* orthorhombic AgMnPdO₄ [Imma, no. 74]: r2SCAN+U E_f -1.0 eV per atom
* tetragonal Sr₂Mg₄AgAu₃ [P4̄m2, no. 115]: DFT (r2SCAN) principal EFG component Vzz at the Sr site 1.18 ×10²¹ V/m², Sr-site field-gradient asymmetry parameter 0.18, magnitude of the Sr quadrupole coupling constant 8.72 MHz, highest ν_NQR(Sr) 1.45 MHz, principal EFG component Vzz at the Ag site 4.35 ×10²¹ V/m², Ag-site field-gradient asymmetry parameter 0.00
* tetragonal Y₄Rh [I4/m, no. 87]: DFT (r2SCAN) largest magnetic moment from the spin density integrated over an atomic sphere 0.10 μB, energy of the lowest competing magnetic order relative to the lowest altermagnetic order -10 meV per magnetic atom
* tetragonal Ca₂CrO₄ [I4/mmm, no. 139], spins alternating (001) planes: DFT-PBEsol total magnetic moment per atom 0.0 μB/atom
* orthorhombic Pt₃Au₂Ga₈ [Cmmm, no. 65]: DFT (r2SCAN) E_f -0.4 eV per atom
* 89.5SiO₂–10.5Al₂O₃ glass (mol%): r2SCAN+rVV10 (remark: a learned potential made the glass; this method failed its lab check; its conductivities tend to be low) Allen–Feldman thermal conductivity κAF at T = 100 K 0.457 W/mK, Allen–Feldman thermal conductivity κAF at T = 150 K 0.642 W/mK, Allen–Feldman thermal conductivity κAF at T = 200 K 0.772 W/mK, Allen–Feldman thermal conductivity κAF at T = 250 K 0.868 W/mK, Allen–Feldman thermal conductivity κAF at T = 400 K 1.04 W/mK, Allen–Feldman thermal conductivity κAF at T = 500 K 1.10 W/mK
* ilmenite-type LiNbO3 [R-3], neutral Nb vacancy, Nb-rich: DFT (r2SCAN) E_f 13.0 eV
* rhombohedral CoCu [R3̄m, no. 166]: DFT (r2SCAN) absorption cross section per particle volume (C_abs/V) for a small sphere immersed in water, 400 to 700 nm 16 μm²/μm³, absorption cross section per particle volume (C_abs/V) for a small sphere immersed in water, 700 to 1350 nm 2.9 μm²/μm³
* monoclinic BaInF₅ [P2₁/c, no. 14]: DFT (r2SCAN) electron band mass 0.63 m_e
* D022 Ni₃Al: DFT-PBEsol average volume per atom 11 Å³/atom
* triclinic C₈H₂₀I₄N₄Zn [P1̄, no. 2]: r2SCAN+rVV10 distance to the convex hull 150 meV/atom, cohesive energy 3.88 eV per atom, volumetric mass density 2.80 g cm⁻³, SOC-corrected formation energy -0.225 eV per atom
* KVCl3 [P63/mmc]: r2SCAN+SOC MAE/V -0.070 MJ/m³, MCA energy -0.053 meV per magnetic atom
* triclinic La₇Ga₁₆TaO₃₆ [P1, no. 1]: DFT (r2SCAN) total magnetic moment per atom 0.0 μB/atom
* orthorhombic RbLuZnO₃ [Cmcm, no. 63]: DFT (r2SCAN) distance to the convex hull 63 meV/atom, cohesive energy 4.96 eV per atom, volumetric mass density 6.28 g cm⁻³
* tetragonal Co₄CuAg [P4/nmm, no. 129], 2 + 2 superlattice: DFT (r2SCAN) total magnetic moment per atom 1.2 μB/atom
* Cu2B2Se3S [C2]: DFT (r2SCAN) maximum thickness-extensional electromechanical coupling k_t² 0.1 %, d33,max 1.0 pC/N, piezoelectric coefficient e33 along the direction of its maximum 0.16 C m⁻², max. clamped-film piezoelectric constant e31,f 0.25 C m⁻², largest g33 over all crystal orientations 11.6 mV m/N, (e31,f²/ε)_max 0.7 GPa
* trigonal Ba₃MnSb₂O₆ [P3̄m1, no. 164]: r2SCAN+U DOS at EF with SOC 0.19 per eV per atom
* Si2Se [Cmcm], S on Se's site, in the growth that favours it most: r2SCAN+rVV10 with HSE06 band edges E_form at the VBM (q = 0) 0.17 eV
* delafossite AgRhO2 [R-3m], Er on Ag's site: r2SCAN with HSE06 band edges (remark: further charges may be stable) N_unpaired (excluding 4f, q = +2) 0.00, N_unpaired (excluding 4f, q = +1) 1
* orthorhombic BaGd₂ZnO₅ [Pnma, no. 62]: DFT (r2SCAN) rms vibrational amplitude of barium along a single axis at T = 0 K 0.039 Å, rms vibrational amplitude of gadolinium along a single axis at T = 0 K 0.030 Å, rms vibrational amplitude of zinc along a single axis at T = 0 K 0.040 Å, rms vibrational amplitude of oxygen along a single axis at T = 0 K 0.060 Å
* monoclinic Ca₂BeN₂ [P2₁/c, no. 14], (010) surface: DFT (r2SCAN) surface energy γ 0.9 J m-2
* trigonal KCaBe₂(BO₃)₂F [P3̄1c, no. 163], at 600 K: DFT (r2SCAN) median heat-carrier MFP 2.2 nm, median phonon group velocity (heat-carrying modes) 3.2 km/s, thermal-conductivity-weighted median phonon lifetime 0.95 ps
* alpha-LaSc₃(BO₃)₄, (111̄) surface, outermost layer 3 O, subsurface ScO: DFT (r2SCAN) surface energy γ 0.9 J m-2
* orthorhombic NiZnAl [Pmmm, no. 47]: hybrid DFT (HSE06) N(E) within ~0.2 eV of EF 0.271 states/eV per atom, average band velocity magnitude at EF 9.821 10⁵ m/s